Task: estimate the r²SCAN shifted to the HSE06 gap result for NaAgGeF6 [P-31c].
Answer: RI (long-wavelength limit) 1.45, high-frequency dielectric constant 2.09, 589 nm refractive index 1.46, long-wavelength birefringence 0.006, refractive-index anisotropy at 589 nm 0.006 and constringence 72

Task: estimate the r²SCAN result for Ce2N2Se [P-3m1, #164] (absolute temperature 300 K).
Answer: median heat-carrier MFP 43 nm, thermal-conductivity-weighted median phonon group velocity 2.5 km/s and median phonon scattering time for heat-carrying modes 17 ps

Q: What does HSE give for Sn2Co2Sr [I4/mmm, #139] (remark: without LO-TO splitting)?
A: The highest optical phonon frequency at Γ is 257 cm⁻¹.

Task: estimate the HSE result for Cs2Tl8Al10HfGe9O40 [P1].
Answer: net magnetization 0.00 Bohr magnetons per atom

Q: What does r²SCAN give for CoRh2Zn [Fm-3m]?
A: The avg. Bader vol. (Co) is 10.4 Å^3, the avg. Bader vol. (Rh) is 15.9 Å^3 and the avg. Bader vol. (Zn) is 10.4 Å^3.

Task: estimate the HSE result for AuAgSbTe3 [P2_1/m, #11].
Answer: calculated band gap with SOC 0.00 eV

Q: What does r²SCAN+rVV10 give for MnPt3O8 [R-3m]?
A: The cohesive energy per atom with spin-orbit coupling (SOC) is 4.52 eV atom⁻¹.

Q: What does r²SCAN give for half-Heusler RuZrTe?
A: The ωLO,max is 267 cm⁻¹.

Q: What does r²SCAN give for the Mössbauer hyperfine parameters of 99Ru in Ga5IrRu4 [P4/mmm, #123]?
A: The average isomer shift relative to Ru metal is -0.59 mm/s.

Q: What does GGA-PBEsol give for Sn3Ni2La3 [Cmcm, #63]?
A: The incompressibility is 74 GPa.

Q: What does r²SCAN give for Sr2Zn3Al5 [Ibam]?
A: The elastic constant C11 is 99.1 GPa, the elastic constant C12 is 45.7 GPa, the elastic constant C13 is 46.3 GPa, the elastic constant C22 is 105 GPa, the elastic constant C23 is 26.5 GPa and the elastic constant C33 is 106 GPa.

Task: estimate the r²SCAN+rVV10 result for MnSb2S4 [C2/m, #12].
Answer: Vzz(Mn) -1.22 ×10²¹ V/m², EFG asymmetry (Mn) 0.54, absolute value of the nuclear quadrupole coupling constant of manganese 9.77 MHz, highest Mn NQR frequency 2.79 MHz, Vzz(Sb) -20.7 ×10²¹ V/m² and EFG asymmetry (Sb) 0.15